PtN2O2 in R-3m by r2SCAN+D3(BJ) → unit-cell volume (hexagonal axes, 15 atoms) 201.7 Å³
Mo2SSe3 in C2/m by r2SCAN+rVV10 → cell volume 479.0 Å³, number of formula units Z 4
BaSr15O16 in Im-3m by r2SCAN+rVV10 → cell volume 1103 Å³, number of formula units Z 2, volume per atom 17.24 Å³
Y2In2S in R-3m by HSE06 → unit cell volume (hexagonal axes, 15 atoms) 396.7 Å³
ScRuZn5 in P4/mmm by PBEsol → volume of the conventional unit cell 114.1 Å³, number of atoms in the cell 7
LiNi4O5 in C2/m by r2SCAN+U → unit cell volume 177.4 Å³, number of formula units Z 2
Li2LuYSe4 in P2/m by PET-MAD-S 1.6 (machine-learned potential) → unit-cell volume 180.5 Å³, number of formula units Z 1
ordered PtS0.5Se1.5 in Cm by rev-vdW-DF2 → volume of the conventional unit cell (12 atoms) 240.2 Å³
CsCuF6 in R-3 by HSE06 (remark: doubtful: two programs disagree under PBEsol) → unit cell volume (hexagonal axes, 24 atoms) 430.2 Å³, volume per atom 17.93 Å³
Y3Rh2Ir7 in R-3m by r2SCAN → conventional cell volume (hexagonal axes) 626.8 Å³, number of atoms in the cell 36
LiSnBi in F-43m by r2SCAN → unit-cell volume 309.1 Å³, number of formula units Z 4
orthorhombic tridymite (SiO2) in C2221 by Tersoff (force field) → cell volume V (Z = 8) 376.9 Å³